Crystal	Symmetry	Method	Result
Na2TiCl4	Pbam	r²SCAN+U	rms displacement at 298 K (Na, a) 0.150 Å; rms displacement at 298 K (Na, b) 0.202 Å; rms displacement at 298 K (Na, c) 0.143 Å; rms displacement at 298 K (Ti, a) 0.118 Å; rms displacement at 298 K (Ti, b) 0.117 Å; rms displacement at 298 K (Ti, c) 0.110 Å
C2H7GdO8S	P-1	r²SCAN+rVV10	rms displacement at 298 K (S, a) 0.074 Å; rms displacement at 298 K (S, b) 0.094 Å; rms displacement at 298 K (S, c) 0.089 Å
double perovskite O6RuSr2Tb	-	r2SCAN	rms displacement at 298 K (Ru, a) 0.053 Å; rms displacement at 298 K (Ru, b) 0.054 Å; rms displacement at 298 K (Ru, c) 0.054 Å; rms displacement at 298 K (O, a) 0.088 Å; rms displacement at 298 K (O, b) 0.091 Å; rms displacement at 298 K (O, c) 0.090 Å
Br9Cs5Nb2S4	Immm	r²SCAN+rVV10	rms displacement at 298 K (S, a) 0.136 Å; rms displacement at 298 K (S, b) 0.161 Å; rms displacement at 298 K (S, c) 0.147 Å; rms displacement at 298 K (Br, a) 0.165 Å; rms displacement at 298 K (Br, b) 0.146 Å; rms displacement at 298 K (Br, c) 0.158 Å
K3S3SbSe	R3c	r²SCAN+rVV10	rms displacement at 298 K (S, c) 0.171 Å; rms displacement at 298 K (S, perpendicular to c) 0.144 Å
CrAsTe	Pca21	r2SCAN	rms displacement at 298 K (Te, a) 0.075 Å; rms displacement at 298 K (Te, b) 0.077 Å; rms displacement at 298 K (Te, c) 0.075 Å
Ca2CrNbO6	P2_1/c	r²SCAN+U	rms displacement at 298 K (Nb, a) 0.054 Å; rms displacement at 298 K (Nb, b) 0.053 Å; rms displacement at 298 K (Nb, c) 0.053 Å; rms displacement at 298 K (O, a) 0.075 Å; rms displacement at 298 K (O, b) 0.076 Å; rms displacement at 298 K (O, c) 0.076 Å
CH4LiN3	P21/c	r²SCAN+rVV10	rms displacement at 298 K (N, a) 0.128 Å; rms displacement at 298 K (N, b) 0.130 Å; rms displacement at 298 K (N, c) 0.107 Å; rms displacement at 298 K (H, a) 0.176 Å; rms displacement at 298 K (H, b) 0.184 Å; rms displacement at 298 K (H, c) 0.154 Å
As2Ni3O8	P-1	r²SCAN+U	rms displacement at 298 K (O, a) 0.077 Å; rms displacement at 298 K (O, b) 0.077 Å; rms displacement at 298 K (O, c) 0.084 Å
Tl2SnF6	P-3m1	r2SCAN	rms displacement at 298 K (Tl, c) 0.184 Å; rms displacement at 298 K (Tl, perpendicular to c) 0.172 Å; rms displacement at 298 K (Sn, c) 0.123 Å; rms displacement at 298 K (Sn, perpendicular to c) 0.118 Å; rms displacement at 298 K (F, c) 0.176 Å; rms displacement at 298 K (F, perpendicular to c) 0.178 Å
RhSiTi	Pnma	r2SCAN	rms displacement at 298 K (Ti, a) 0.069 Å; rms displacement at 298 K (Ti, b) 0.085 Å; rms displacement at 298 K (Ti, c) 0.072 Å; rms displacement at 298 K (Rh, a) 0.063 Å; rms displacement at 298 K (Rh, b) 0.060 Å; rms displacement at 298 K (Rh, c) 0.064 Å
Ba2O10P2U	P-1	r2SCAN	rms displacement at 298 K (P, a) 0.088 Å; rms displacement at 298 K (P, b) 0.093 Å; rms displacement at 298 K (P, c) 0.089 Å; rms displacement at 298 K (O, a) 0.114 Å; rms displacement at 298 K (O, b) 0.120 Å; rms displacement at 298 K (O, c) 0.119 Å
In4AsP3	Amm2	r²SCAN+rVV10	rms displacement at 298 K (In, a) 0.103 Å; rms displacement at 298 K (In, b) 0.105 Å; rms displacement at 298 K (In, c) 0.104 Å; rms displacement at 298 K (As, a) 0.100 Å; rms displacement at 298 K (As, b) 0.099 Å; rms displacement at 298 K (As, c) 0.098 Å
Ba3Nb16O23	Cmmm	r2SCAN	rms displacement at 298 K (Ba, a) 0.082 Å; rms displacement at 298 K (Ba, b) 0.082 Å; rms displacement at 298 K (Ba, c) 0.081 Å; rms displacement at 298 K (Nb, a) 0.055 Å; rms displacement at 298 K (Nb, b) 0.054 Å; rms displacement at 298 K (Nb, c) 0.050 Å
CuO24P6Sb3	R3	r2SCAN	rms displacement at 298 K (O, c) 0.105 Å; rms displacement at 298 K (O, perpendicular to c) 0.097 Å
CuFNbO3	P-1	r2SCAN	rms displacement at 298 K (Cu, a) 0.107 Å; rms displacement at 298 K (Cu, b) 0.098 Å; rms displacement at 298 K (Cu, c) 0.067 Å; rms displacement at 298 K (Nb, a) 0.063 Å; rms displacement at 298 K (Nb, b) 0.075 Å; rms displacement at 298 K (Nb, c) 0.063 Å